Computed values

At the r2SCAN level, LaPdGa2 (space group Cmmm) shows a mean net atomic charge of La from Bader analysis of 1.56 e, a mean net atomic charge of Pd from Bader analysis of -1.01 e and a mean net atomic charge of Ga from Bader analysis of -0.27 e.
At the r2SCAN+U level, V₄O₇F₅ (space group P1) shows a mean net atomic charge of V from Bader analysis of 2.39 e, a mean net atomic charge of O from Bader analysis of -0.87 e and a mean net atomic charge of F from Bader analysis of -0.70 e.
According to r2SCAN, Y6Si2Bi (space group Immm) has a mean net atomic charge of Y from Bader analysis of 1.03 e, a mean net atomic charge of Si from Bader analysis of -2.04 e and a mean net atomic charge of Bi from Bader analysis of -2.12 e.
At the r2SCAN level, the copper gold aluminum selenide CuAuAl₂Se₄ (space group I4̄2m) shows a mean net atomic charge of Cu from Bader analysis of 0.43 e, a mean net atomic charge of Au from Bader analysis of 0.01 e, a mean net atomic charge of Al from Bader analysis of 2.20 e and a mean net atomic charge of Se from Bader analysis of -1.21 e.
At the r2SCAN level, PtCu₅Au₆ intermetallic (space group Immm) shows a mean net atomic charge of Pt from Bader analysis of -0.28 e, a mean net atomic charge of Cu from Bader analysis of 0.39 e and a mean net atomic charge of Au from Bader analysis of -0.27 e.
According to r2SCAN, Zr₅Fe₂Pd intermetallic (space group I4/mcm) has a mean net atomic charge of Zr from Bader analysis of 1.08 e, a mean net atomic charge of Fe from Bader analysis of -1.72 e and a mean net atomic charge of Pd from Bader analysis of -1.93 e.
At the r2SCAN+rVV10 level, C15H19NO3S (space group P-1) shows a mean net atomic charge of C from Bader analysis of 0.23 e, a mean net atomic charge of H from Bader analysis of 0.07 e, a mean net atomic charge of O from Bader analysis of -1.19 e, a mean net atomic charge of N from Bader analysis of -1.07 e and a mean net atomic charge of S from Bader analysis of -0.02 e.
At the r2SCAN level, TaNbMo₄ intermetallic (space group Cmmm) shows a mean net atomic charge of Ta from Bader analysis of 0.51 e, a mean net atomic charge of Nb from Bader analysis of 0.67 e and a mean net atomic charge of Mo from Bader analysis of -0.29 e.
At the r2SCAN level, YP5 (space group P21/m) shows a mean net atomic charge of Y from Bader analysis of 1.89 e and a mean net atomic charge of P from Bader analysis of -0.38 e.
According to r2SCAN, Sr₂MgPd₄Al₃ intermetallic (space group P4̄m2) has a mean net atomic charge of Sr from Bader analysis of 1.39 e, a mean net atomic charge of Mg from Bader analysis of 1.47 e, a mean net atomic charge of Pd from Bader analysis of -2.04 e and a mean net atomic charge of Al from Bader analysis of 1.30 e.
According to r2SCAN+U, the sodium aluminum vanadium fluoride NaAlVF₆ (space group P3̄1c) has a mean net atomic charge of Na from Bader analysis of 0.92 e, a mean net atomic charge of Al from Bader analysis of 2.63 e, a mean net atomic charge of V from Bader analysis of 1.62 e and a mean net atomic charge of F from Bader analysis of -0.86 e.
According to r2SCAN+U, V₂O₃F₃ (space group P1) has a mean net atomic charge of V from Bader analysis of 2.36 e, a mean net atomic charge of O from Bader analysis of -0.87 e and a mean net atomic charge of F from Bader analysis of -0.70 e.
At the r2SCAN level, K₂B₂S₇ (space group C2/c) shows a mean net atomic charge of K from Bader analysis of 0.85 e, a mean net atomic charge of B from Bader analysis of 1.66 e and a mean net atomic charge of S from Bader analysis of -0.72 e.
At the r2SCAN+rVV10 level, C₁₂H₁₀Cl₂N₂O₄Pd (space group P1̄) shows a mean net atomic charge of N from Bader analysis of -1.26 e, a mean net atomic charge of H from Bader analysis of 0.24 e, a mean net atomic charge of Pd from Bader analysis of 0.79 e, a mean net atomic charge of C from Bader analysis of 0.45 e, a mean net atomic charge of O from Bader analysis of -1.23 e and a mean net atomic charge of Cl from Bader analysis of -0.56 e.
According to r2SCAN, TlPa(BO₃)₂ (space group C2/c) has a mean net atomic charge of Tl from Bader analysis of 0.83 e, a mean net atomic charge of Pa from Bader analysis of 3.11 e, a mean net atomic charge of B from Bader analysis of 2.42 e and a mean net atomic charge of O from Bader analysis of -1.46 e.
At the r2SCAN level, the calcium magnesium zinc oxide CaMg₁₄ZnO₁₆ (space group Pmmm) shows a mean net atomic charge of Ca from Bader analysis of 1.47 e, a mean net atomic charge of Mg from Bader analysis of 1.74 e, a mean net atomic charge of Zn from Bader analysis of 1.30 e and a mean net atomic charge of O from Bader analysis of -1.70 e.